compound & space group & theory & bulk modulus [GPa] & experiment \\
\hline
hexagonal zirconium niobium germanide (Zr$_3$Nb$_2$Ge$_3$) & P6$_3$/mcm & r²SCAN & 148 & - \\
orthorhombic CaYCu$_4$ intermetallic & Immm & r²SCAN & 72 & - \\
triclinic ordered Ga$_{0.5}$Al$_{1.5}$O$_3$ & P-1 & r²SCAN & 199 & - \\
monoclinic Sc$_4$GeO$_8$ & C2/m & rigid-ion Morse (force field) & 133 & - \\
orthorhombic NbCo$_{47}$Ga$_{16}$ intermetallic & Fmm2 & r²SCAN & 181 & - \\
C3H5NO3 & P21/c & r²SCAN+rVV10 & 20 & - \\
monoclinic AgCd$_2$GaSe$_2$S$_2$ & Cm & r²SCAN+rVV10 & 52 & - \\
sillenite-type Bi$_{12}$TiO$_{20}$ & - & rVV10 & 59 & - \\
Ni3Au2Zn4 & C2/m & r²SCAN & 159 & - \\
NaLi3Cl3Br & Pm-3m & BEEF-vdW & 29 & - \\
hexagonal lithium borocarbide & P6$_3$/mmc & r²SCAN+rVV10 & 160 & - \\
rhombohedral scandium telluride (Sc$_3$Te$_4$) & R3m & r²SCAN+rVV10 & 34 & - \\
monoclinic barium yttrium oxide (Ba$_5$YO$_6$) & C2/m & r²SCAN & 82 & - \\
cubic HfTiCoRh intermetallic & F-43m & r²SCAN & 173 & - \\
trigonal PGO & P3 & r²SCAN+D3 & 40 & bulk modulus 39.44 GPa (trigonal, single crystal, 298 K, Hill average of single-crystal constants, adiabatic, resonance) \\
NbTi2C2N & Amm2 & PET-OMat-S (machine-learned potential) & 233 & - \\
SmBi2O4I & P4/mmm & r²SCAN & 71 & - \\
orthorhombic YScMg intermetallic & Cmcm & r²SCAN & 47 & - \\
tetragonal WIr$_5$Ga$_4$ intermetallic & P4/mmm & r²SCAN & 264 & - \\
monoclinic barium magnesium fluoride (BaMgF$_6$) & C2/m & r²SCAN & 56 & - \\
trigonal LaAlTeO$_6$ & P-31c & r²SCAN & 150 & - \\
BiNb3(PO4)6 & R3 & r²SCAN & 56 & - \\
Mn2Sb2O7 & Fd-3m & r²SCAN+U & 174 & - \\
tetragonal yttrium scandium gallium nitride (YSc$_2$GaN) & P4/mmm & r²SCAN & 109 & - \\